First-principles data

formula; symmetry; case; theory; remark; result
ScAgCd₂; #225; in the ScAgZn₂ lattice; HSE03; -; lowest q = 0 optical phonon frequency ν_opt (minus sign if imaginary) 152.2 cm^-1
La₂Ni₂Ga; #127; -; DFT-PBEsol; -; ΔH_f -0.43 eV per atom
Al3In5; Amm2; -; mBEEF; -; ΔH_f 0.15 eV per atom
Mn₆Sn₂CN; #123; -; r2SCAN, quasi-harmonic to first order; -; "direction-averaged linear expansion coefficient α_L(300 K) computed with the r2SCAN functional 13.3 ×10⁻⁶ K⁻¹; mean α_L (r²SCAN, 300–1000 K) 14.5 ×10⁻⁶ K⁻¹; r2SCAN-calculated mean Grüneisen constant at 300 K 1.44; r2SCAN thermal pressure coefficient at 300 K 3.81 MPa/K"
film of TaO₂ (100) (P4₂/mnm) on TiSb₂ (110) (I4/mcm); -; -; r2SCAN+rVV10; -; "W_sep 2.31 J/m²; shortest distance across the interface 2.12 Å"
TaPt₈; #139; +1.6% axial strain along [100] at fixed cross-section; r2SCAN+D3(BJ)-ATM; -; "density of states within about 0.2 eV of the Fermi energy 0.834 states/eV per atom; energy relative to the unstrained structure 4.521 meV/atom; σ (uniaxial, tension positive) 5.746 GPa"
AlN; P42/mnm; Be on Al's site, in the growth that favours it most; r2SCAN with HSE06 band edges; further charges may be stable; midgap formation energy 1.22 eV
cubic BAs; #216; As_B, defect formation energy minimized over growth conditions; r2SCAN with HSE06 band edges; further charges may be stable; "formation energy at the VBM for charge state +2 1.96 eV; formation energy at the VBM for charge state +1 2.69 eV; formation energy at the VBM for charge state 0 3.94 eV"
BaHgS₂; #26; -; r2SCAN+rVV10; -; "electron effective mass for density of states calculations 0.42 m_e; 300 K effective density of conduction-band states N_C 6.9e+18 cm⁻³; energy separation to the next conduction band 0.48 eV; effective mass of holes 2.0 m_e; hole DOS mass m_dh 2.3 m_e; N_v at 300 K 9e+19 cm⁻³"
RaMgSbH; P3m1; -; DFT-PBEsol; -; "c13 20.35 GPa; c33 37.72 GPa; c44 28.80 GPa; Poisson's ratio (Voigt–Reuss–Hill average) 0.220; longitudinal wave velocity of the polycrystalline aggregate 3.377 km/s; isotropic aggregate V_S 2.023 km/s"
TiNiSb; #216; -; r2SCAN+SOC; -; "m_orb(Ti) for M ∥ [1 −1 1] -0.004 μB; m_orb(Ni) for M ∥ [1 −1 1] 0.003 μB; m_orb(Ti) for M ∥ [110] -0.002 μB; m_orb(Ni) for M ∥ [110] 0.002 μB"
Ag₂CdSiS₄; #31; Vac_S, 2a (0, 0.39, 0.87); r2SCAN with HSE06 band edges; -; "(+2/0) CTL above the VBM 0.52 eV; (+2/0) CTL below the CBM 1.68 eV; (0/−1) CTL above the VBM 1.82 eV; (0/−1) CTL below the CBM 0.38 eV; (−1/−2) CTL above the VBM 2.12 eV; (−1/−2) CTL below the CBM 0.08 eV"
BaZnAsF; #129; Hᵢ, defect formation energy minimized over growth conditions; r2SCAN with HSE06 band edges; -; midgap formation energy 1.41 eV
SrBiVO₅; #2; -; DFT-HSE06; -; calculated energy band gap 3.97 eV
film of RuP₂ (010) (Pnnm) on AlF₃ (01-12) (R-3c), fit 2; -; -; r2SCAN+rVV10; -; "W_sep 0.846 J/m²; shortest distance across the interface 2.21 Å; interface dipole barrier -1.43 eV"
Ru6GaAl5; Immm; -; DFT-r2SCAN; -; D(E_F) 0.78 per eV per atom